First-principles data

The 2p core orbital of aluminum in Hf₃Al₃C₅ [P6₃/mmc] (reference: aluminium, in space group 225) was studied in DFT (r2SCAN), where its binding energy relative to the Fermi level equals 73.12 eV, its core-level shift equals 0.42 eV, its core-level shift excluding final-state screening equals -0.52 eV and its BE shift due to core-hole screening equals 0.94 eV.
Within r2SCAN with HSE06 band edges, a native Sn interstitial (Snᵢ) in orthorhombic SrSnO₃ [Pnma] (Δμ at the growth limit of lowest defect ΔHf) (remark: further charges may be stable) is found to have a charge-state +4 formation energy (EF at the VB maximum) of -3.50 eV, a charge-state +1 formation energy (EF at the VB maximum) of 4.35 eV and a charge-state 0 formation energy (EF at the VB maximum) of 7.87 eV.
Within r2SCAN with HSE06 band edges, N at the S position (N_S) in BaAgScS₃ [Pnma] (Wyckoff position 4c at (0.41, 0.25, 0.07), growth conditions giving the defect its lowest formation energy) is found to have a charge-state +1 formation energy (EF at the VB maximum) of 3.58 eV, a charge-state 0 formation energy (EF at the VB maximum) of 3.56 eV and a charge-state -1 formation energy (EF at the VB maximum) of 3.60 eV.
La₂CoRhGe₄ [Amm2] was studied in DFT (r2SCAN), where its La 5d projected DOS at the Fermi level (states/eV per La atom) equals 0.42, its La 4f projected DOS at the Fermi level (states/eV per La atom) equals 0.069, its Co 3d projected DOS at the Fermi level (states/eV per Co atom) equals 0.75, its Rh 4d projected DOS at the Fermi level (states/eV per Rh atom) equals 0.37, its Ge 4s projected DOS at the Fermi level (states/eV per Ge atom) equals 0.029 and its Ge 4p projected DOS at the Fermi level (states/eV per Ge atom) equals 0.24.
I4/mcm Ta2B(101) on Fm-3m Li2Te(111) was studied in r2SCAN+rVV10, where its shortest nearest-neighbour distance across the interface equals 2.22 angstrom and its interface dipole Δ equals 1.42 eV.
In experiments on K4CdCl6 (R-3c), the density is 2.655 g/cm³ (single crystal, 293 K, flotation). K4CdCl6 [R-3c] was studied in r2SCAN+rVV10, where its ΔE_hull equals 0.0 meV atom⁻¹, its cohesive energy equals 3.25 eV/atom and its density equals 2.61 g cm⁻³.
Within PET-OMat-S+D3(BJ) (machine-learned potential), Zn₄As₃P₅ [P1] is found to have a Voigt–Reuss–Hill shear modulus of 39.58 GPa, a VRH Young's modulus of 99.30 GPa, a ν_VRH of 0.255, an aggregate compressional wave velocity VP of 5.317 km s⁻¹, a transverse sound velocity vt of the polycrystalline aggregate of 3.051 km s⁻¹ and an elastic Debye temperature θD of 366.5 K.
Within r2SCAN+rVV10, monoclinic NbAs₂ (101̄) on a tetragonal Ba₃TiS₅ (001) substrate is found to have a shortest nearest-neighbour distance across the interface of 2.24 angstrom and an interface dipole Δ of 2.68 eV.
Within r2SCAN+D3(BJ)-ATM, BaBeGeO₄ [Cm] is found to have a ⟨ε∞⟩ of 2.999 and a direction-averaged n(0) of 1.732.
AcRh(AsO₄)₂ [C2/m] was studied in DFT (r2SCAN), where its volume per atom equals 13.8 Å³ per atom.
Ni2CuSi4 [R-3m] was studied in DFT (r2SCAN), where its mean imaginary dielectric constant ε₂ due to interband transitions at wavelengths of 800 to 2500 nm equals 15.
FrZnAmTe₃ [Cmcm] was studied in r2SCAN+rVV10, where its occupation n_3d per Zn atom equals 10, its centroid of the occupied Zn 3d PDOS (EF = 0) equals -7.06 eV, its occupation n_6d per Am atom equals 2.1, its occupation n_5f per Am atom equals 6.6, its centroid of the occupied Am 5f PDOS (EF = 0) equals -0.72 eV and its occupation n_5s per Te atom equals 1.7.
F vacancy in Sn(PF6)F [P1] (site 1a at 0.54 0.92 0.87) was studied in hybrid DFT (HSE06) (remark: further charges may be stable), where its charge-state transition level (1-/1+) referenced to the VBM equals 4.14 eV and its charge-state transition level (1-/1+) under the CBM equals 2.10 eV.
SrGe [Pnma] was studied in DFT (r2SCAN), where its Bader partial charge averaged over Sr sites equals 1.30 e and its Bader partial charge averaged over Ge sites equals -1.30 e.
KSbS₂ [C2/c] was studied in r2SCAN+rVV10, where its m* of holes at 20° from the a-axis equals 0.57 m0, its effective hole mass parallel to b equals 0.79 m0 and its hole effective mass at 20° from the c* axis equals 2.0 m0.
Within hybrid DFT (HSE06), K2ZnP4O12 [Cc] is found to have a theoretical minimum direct band gap of 7.06 eV and a theoretical band gap including spin-orbit coupling of 7.05 eV.
MnIr₂Al₃ [P4/mmm] was studied in DFT (r2SCAN) (remark: doubtful), where its lowest q = 0 optical phonon frequency ν_opt (minus sign if imaginary) equals 92.19 1/cm.
Within DFT (r2SCAN), Ca₃Hf₃WN₈ [R3̄m] is found to have an occupation n_5d per Hf atom of 2.0, an occupied Hf 5d band centre relative to the VBM of -3.20 eV, an occupation n_5d per W atom of 3.4, an occupied W 5d band centre relative to the VBM of -4.22 eV, an occupation n_2p per N atom of 4.3 and an occupied N 2p band centre relative to the VBM of -2.52 eV.
Within DFT (r2SCAN), Ca₇Pd₂Au₂ [Imm2] is found to have a stiffness matrix element C44 of 13.1 GPa, a stiffness matrix element C55 of 23.7 GPa and a stiffness matrix element C66 of 21.9 GPa.
Within anisotropic Eliashberg theory in r2SCAN, Mg₇Pd₂Ga₂ [C2/m] is found to have a r2SCAN superconducting critical temperature from the anisotropic Eliashberg equations with any spin–orbit coupling (SOC) correction applied of 0.0 K.
H at an interstitial site (Hᵢ) in K₃Au₃Sb₂ [R3̄m] was studied in r2SCAN+rVV10 with HSE06 band edges, where its ZPL (h⁺ capture at q = 0) equals 1.03 eV, its lattice relaxation energy for hole capture by the 0 charge state equals 0.42 eV, its emission peak energy for radiative hole capture in charge state 0 equals 0.61 eV and its free-to-bound emission linewidth at 300 K (hole capture in charge state 0) equals 0.39 eV.
Within r2SCAN+rVV10, Sr₃US₆ [R3̄c] is found to have an in-plane (ab) hole effective mass of 1.4 m0 and a hole effective mass along c of 1.0 m0.
CuSc₆Se₃S₂ [C2/m] was studied in DFT (r2SCAN), where its stiffness matrix element C44 equals 67.3 GPa, its stiffness matrix element C55 equals 64.8 GPa, its stiffness matrix element C66 equals 55.3 GPa, its stiffness matrix element C15 equals -16.9 GPa, its stiffness matrix element C25 equals 18.2 GPa and its stiffness matrix element C35 equals -1.5 GPa.
Within r2SCAN+U, V3O5F3 [Cc] is found to have a stiffness matrix element C44 of 50.2 GPa, a stiffness matrix element C55 of 35.1 GPa, a stiffness matrix element C66 of 44.9 GPa, a stiffness matrix element C15 of -2.4 GPa, a stiffness matrix element C25 of 0.2 GPa and a stiffness matrix element C35 of 1.8 GPa.
Within r2SCAN shifted to the HSE06 gap, Cs₃NiH₅ [P4/mbm] is found to have a threshold energy for direct absorption of 1 per micrometer of 3.33 eV, a theoretical onset–gap separation (E_onset − E_gap) of 0.20 eV, a threshold energy for direct absorption of 10 per micrometer of 3.59 eV, a linear absorption coefficient (direct transitions, 589 nm) of 0.00 per μm and a theoretical maximum power conversion efficiency of a 0.5 μm thick solar cell from direct absorption of 1.9 %.
TiCoIrAl [F4̄3m] was studied in DFT (r2SCAN), where its unscreened plasma frequency equals 3.21 eV, its Fermi velocity vF (rms) equals 4.32 ×10⁵ m/s and its ρ·λ equals 21.2 ×10⁻¹⁶ Ω m².
Ba₅Sb₄ [Cmce] was studied in r2SCAN+rVV10, where its vibrational Helmholtz energy A_vib at 50 K equals 13 meV atom⁻¹, its vibrational Helmholtz energy A_vib at 100 K equals 4 meV atom⁻¹, its vibrational Helmholtz energy A_vib at 200 K equals -30 meV atom⁻¹, its vibrational Helmholtz energy A_vib at 298 K equals -77 meV atom⁻¹, its vibrational Helmholtz energy A_vib at 600 K equals -264 meV atom⁻¹ and its vibrational Helmholtz energy A_vib at 1000 K equals -572 meV atom⁻¹.
Pt₂Au₃ [R3̄m] (biaxial ε∥ = +2%, (0001) plane) was studied in DFT (PBEsol) (remark: doubtful), where its strain energy equals 10.90 meV atom⁻¹.
HfNb(PO₄)₃ [R3c] was studied in DFT (r2SCAN) (remark: signs depend on the cell's orientation), where its Pockels coefficient r33 equals 2.93 pm/V, its Pockels coefficient r22 equals -1.16 pm/V, its Pockels coefficient r13 equals -0.82 pm/V and its Pockels coefficient r51 equals -0.08 pm/V.
La2Ir4CuP3 [P-4m2] was studied in DFT (r2SCAN), where its bulk modulus B equals 187 GPa.
Holes in CuSi2P3 [Cc] was studied in r2SCAN + SOC (remark: The undoped crystal's own electrons and holes change the coefficient by 10 μV/K or more up to 10¹⁸ per cm³ at 600 K and up to 10¹⁹ at 900 K, and the second set's often at heavier doping and lower temperature too. Those values, of which some even have their sign reversed, hang on the gap, and on giving electrons and holes the same relaxation time. r2SCAN usually makes a gap too narrow. HSE06 gives these bands a gap of 0.98 eV), where its thermopower S with 1e+18 carriers/cm³ at 300 K equals 548 μV/K, its thermopower S with 1e+19 carriers/cm³ at 300 K equals 352 μV/K, its thermopower S with 1e+20 carriers/cm³ at 300 K equals 167 μV/K and its thermopower S with 1e+21 carriers/cm³ at 300 K equals 31 μV/K.
Within r2SCAN+U, ErFeO3 [Pnma] is found to have a stiffness matrix element C44 of 87.4 GPa, a stiffness matrix element C55 of 87.9 GPa and a stiffness matrix element C66 of 122 GPa.